First-principles data

Calculations on YHfCu<sub>4</sub>Al<sub>2</sub> [P-6m2, no. 187] with HSE06 yield a unit cell volume (8 atoms) of 130.9 Å³ and a volume per atom of 16.36 Å³. Calculations on CdSn<sub>5</sub>O<sub>6</sub> [P4mm, no. 99] with rev-vdW-DF2 yield a cell volume of 216.8 Å³ and a number of formula units Z of 1. With r2SCAN+rVV10, we obtain for Li<sub>3</sub>AgSn [R3m, no. 160] a unit-cell volume (hexagonal axes, 15 atoms) of 258.4 Å³. Calculations on AlGeO<sub>3</sub> [P2<sub>1</sub>/c, no. 14] with HSE06 yield a volume of the conventional unit cell of 209.8 Å³, a number of formula units Z of 4 and a volume per atom of 10.49 Å³. Calculations on trirutile-type MgTa<sub>2</sub>O<sub>6</sub> with PBEsol yield a unit cell volume (Z = 2) of 205.3 Å³ and a volume per atom of 11.40 Å³. Calculations on AgCd<sub>2</sub>InS<sub>4</sub> [I-42m, no. 121] with PBEsol yield a unit cell volume (Z = 2) of 388.4 Å³. Calculations on ScF<sub>3</sub> [P-3m1, no. 164] with PBEsol yield a conventional cell volume (Z = 1) of 47.50 Å³ and a volume per atom of 11.87 Å³. With PBEsol, we obtain for LuS [P63/mmc] a unit cell volume of 151.5 Å³ and a number of atoms in the cell of 8.